Cu2Bi2O2TeS [P4mm, tetragonal] / HSE06 + SOC / S (undoped, τ ∝ 1/DOS, 300 K) -414 uV/K / S (undoped, τ ∝ 1/DOS, 600 K) -226 uV/K / S (undoped, τ ∝ 1/DOS, 900 K) -170 uV/K